First-principles data

When IrBa3TlO6 in R-3c is calculated with r²SCAN, the mn* parallel to the (001) plane is 0.83 m_e and the effective mass of electrons along the crystallographic c axis is 0.99 m_e.
We ran r2SCAN+rVV10 on Bi2Sb2Te3Se3 in R3m and found that its mn* parallel to the (001) plane is 0.20 m_e and its effective mass of electrons along the crystallographic c axis is 0.37 m_e.
We ran r²SCAN on CmWN3 in Ama2 and found that its electron effective mass along a is 0.43 m_e, its effective mass of electrons along the crystallographic c axis is 0.65 m_e and its electron effective mass along b is 3.5 m_e.
When C8H8O in P21/c is calculated with r2SCAN+rVV10, the effective electron mass at 13° to the a direction is 2.4 m_e, the electron effective mass along b is 2.4 m_e and the electron effective mass at 13° from the normal to the ab plane is 3.9 m_e.
When PoF4 in I41/amd is calculated with r²SCAN, the mn* parallel to the (001) plane is 1.8 m_e and the effective mass of electrons along the crystallographic c axis is 3.7 m_e.
When Hg3GeSe2F6 in P-3m1 is calculated with r2SCAN+rVV10, the mn* parallel to the (001) plane is 0.54 m_e and the effective mass of electrons along the crystallographic c axis is 1.1 m_e.
When UIn2SrSe4 in P2/m is calculated with r2SCAN+rVV10, the effective electron mass at 6° to the a direction is 1.8 m_e, the electron effective mass along b is 1.8 m_e and the electron effective mass at 6° from the normal to the ab plane is 21 m_e.
When In4BiLiS8 in R3m is calculated with r²SCAN, the mn* parallel to the (001) plane is 0.19 m_e and the effective mass of electrons along the crystallographic c axis is 0.16 m_e.